Calculations on Sc2Pd3Si4 (space group Cmce) with r2SCAN yield an E_f of -0.75 eV per atom.
Calculations on TiCe3Tl3S8 (space group R-3m, rhombohedral) with r²SCAN+rVV10 yield an E_f of -1.59 eV per atom.
With r2SCAN, we obtain for VMo2C2 (space group R-3m) an E_f of -0.25 eV per atom.
Calculations on C26H22Cu3N8O10 (space group P-1, triclinic) with r²SCAN+rVV10 yield an E_f of -0.28 eV per atom.